DFT results

LaAuInGa2 [C2] by OFR2 -> volume of the unit cell (10 atoms) 215.9 Å³
ordered Si0.5Ge0.5 [Pmma] by DFT-LDA -> volume of the unit cell (4 atoms) 83.73 Å³, volume per atom 20.93 Å³
Al3 Ge2 Li1 Y3 [P-62m] by optB88-vdW -> volume of the unit cell (Z = 1) 181.8 Å³
Br5 Pa1 [P2_1/c] by r2SCAN+rVV10 -> volume of the unit cell 843.6 Å³, number of formula units Z 4
P1 Ru1 [Cmcm] by PET-OMAD-S (machine-learned potential) -> volume of the unit cell 119.5 Å³, number of atoms in the cell 8, volume per atom 14.94 Å³
Nb1 O6 Pb1 Sn2 [P4mm] by r2SCAN meta-GGA -> volume of the unit cell 146.0 Å³, number of atoms in the cell 10, volume per atom 14.60 Å³
Mg1 O6 Sn2 Zn1 [R3] by DFT (PBEsol) -> volume of the unit cell (hexagonal axes) 347.7 Å³, number of formula units Z 3
LiAgCu4Ga2S8 [Amm2] by CHGNet 0.3.0 (machine-learned potential) -> volume of the unit cell 616.9 Å³, number of formula units Z 2